Within DFT-r2SCAN, monoclinic indium orthovanadate (C2/m, #12) is found to have a work of adhesion to Au(111) by r2SCAN of 0.31 J/m², an energy of the interface with Au(111) by r2SCAN of 1.01 J/m² and a wetting ratio with Au(111) by r2SCAN of 0.18.